DFT results

β-zirconium oxyphosphate | DFT-r2SCAN | mean static permittivity: 10.8 | mean polar phonon: 80 meV | mean phonon: 60 meV
PbFCl-type yttrium sulfide fluoride | DFT-r2SCAN | mean static permittivity: 15.3 | mean polar phonon: 47 meV | mean phonon: 29 meV